Calculated properties

r²SCAN+rVV10 predicts that C30H24CoN4O8 (P-1, no. 2) has an energy above hull (E_hull) of 169 meV atom⁻¹, a cohesive energy (E_coh) of 5.27 eV/atom and a density of 1.65 g/cc.
r²SCAN predicts that Ca10(O2)(PO4)6 (P-3, no. 147) has an elastic tensor component C11 of 153 GPa, an elastic tensor component C12 of 49.5 GPa, an elastic tensor component C13 of 69.3 GPa, an elastic tensor component C33 of 189 GPa, an elastic tensor component C44 of 47.2 GPa and an elastic tensor component C14 of -0.3 GPa.
r²SCAN predicts that K2SnSTe2 (P3m1, no. 156) has a min. optical phonon freq. at Γ (imag. as negative) of 36.65 1/cm.
HSE predicts that ilmenite-type CuVO3 (R-3, no. 148) has a cell parameter a of 4.939 angstrom, a lattice parameter c of 14.49 angstrom, a density of 5.289 g/cc and an avg. NN distance r_NN of 1.805 angstrom.
r²SCAN predicts that Ti3VAl2C2 (P3m1, no. 156) has a formation energy per atom of -0.77 eV/atom.
HSE predicts that LiSc2Cl6 (R3, no. 146) has a maximum absolute local magnetic moment on Sc (atomic-sphere integration) of 0.36 μ_B.
HSE gives CrRh2 (I4/mmm, no. 139) a formation energy per atom of 0.28 eV/atom.
r²SCAN with HSE06 band edges gives fluorine incorporated on the oxygen sublattice (F_{O}) in cubic pyrochlore yttrium pyrogermanate (site 48f at 0.42 0.12 0.12, in the growth that favours it most) (remark: further charges may be stable) an E_f(q = +1, E_F = E_VBM) of -2.51 eV and an E_f(q = -1, E_F = E_VBM) of 7.68 eV.
r²SCAN gives MgIr6Ga5 (Cmmm, no. 65) an ε′(633 nm) of 3.4 and an imaginary part of the relative permittivity at 633 nm of 17.
HSE gives TaPtAl (F-43m) a V/N of 18.2 A^3/atom.
HSE predicts that chalcopyrite cadmium silicon arsenide (I-42d, no. 122) has an isotropic shear modulus μ (Hill approximation) of 35.96 GPa, a modulus of elasticity (Hill average) of 92.06 GPa, an elastic constant C11 of 107.0 GPa, an elastic constant C12 of 50.30 GPa, an elastic constant C13 of 55.44 GPa and an elastic constant C33 of 92.65 GPa.
r²SCAN gives SrNi2Ga5 (Immm, no. 71) an ε_2 at 3 eV excluding the intraband (Drude) term of 13 and an ε_2 at 5 eV excluding the intraband (Drude) term of 7.4.
r²SCAN+rVV10 shifted to the HSE06 gap predicts that CuNpCl6 (C2/m, no. 12) has a calculated blueshift of the absorption onset from the bandgap of 0.03 eV, a direct absorption onset at α = 10 μm⁻¹ of 2.54 eV, a direct absorption coefficient at 589 nm of 0.00 per μm and a photovoltaic efficiency limit of a 0.5 μm film from direct optical transitions of 7.4 %.
r²SCAN predicts that the magnesium–magnesium complex (Mg_{B}–Mg_{B}) in h-boron nitride (remark: Mg_B–Mg_B(+2) can rearrange into a lower defect; the host may rearrange around Mg_B–Mg_B(+2); the host may rearrange around Mg_B–Mg_B(+1); Mg_B–Mg_B can rearrange into a lower defect) has a trap level E_t − E_v (+1/+2) of -0.44 eV.
PET-OMat-S (machine-learned potential) predicts that HfTiAg4Al2 (P-6m2, no. 187) has a min. optical phonon freq. at Γ (imag. as negative) of 44.07 1/cm.
r²SCAN gives ordered Zr0.8Ti0.2Rh (P4/mmm, no. 123) an ε′(633 nm) of -1.6 and an imaginary part of the relative permittivity at 633 nm of 15.
HSE gives Li10ZnP4S16 (P1, no. 1) a calculated minimum direct band gap of 3.83 eV and a calculated E_g (with SOC) of 3.83 eV.
HSE predicts that CH3CeO7S (P41) has a calculated energy gap of 4.66 eV.
r²SCAN+rVV10 predicts that amorphous silicon-antimony-tellurium-selenium (8 at.% Si, 59 at.% Sb, 28 at.% Te and 5 at.% Se) (remark: a learned potential made the glass; its conductivities tend to be high) has a Cahill-Watson-Pohl minimum thermal conductivity at T = 300 K of 0.27 W/mK, a high-temperature amorphous limit of thermal conductivity (Cahill–Pohl) of 0.27 W/mK, a longitudinal sound velocity v_l of 2.42 km/s and a shear wave velocity of 1.33 km/s.
r²SCAN+rVV10 gives α-cesium tetraiodocadmate (remark: without LO-TO splitting) a highest phonon wavenumber at q = 0 (without LO–TO splitting) of 160 1/cm.
r²SCAN predicts that Li4ZnAl3 (P-4m2) has a density of states at the Fermi level of 0.17 per eV per atom.
r²SCAN+rVV10 gives CaEuBi (I4/mmm, no. 139) a minimum europium–bismuth bond distance d_min of 3.33 angstrom and a minimum calcium–bismuth bond distance d_min of 3.35 angstrom.
GW (G0W0 from r²SCAN) gives Ti2RuPdSb2 (I-42d, no. 122) a calculated energy gap of 0.91 eV.
DD-RSH-CAM gives an interstitial hydrogen atom (H_{i}) in lithium niobate-type magnesium titanate a trap level E_t − E_v (0/+1) of 4.62 eV, a trap depth E_c − E_t (0/+1) of 1.83 eV, a trap level E_t − E_v (-1/0) of 6.07 eV and a trap depth E_c − E_t (-1/0) of 0.38 eV.